First-principles data

Si: silicon with 1 C and 2 Si added, structure a23cdc; PBEsol; relative energy (starting structure = 0) 0.41 eV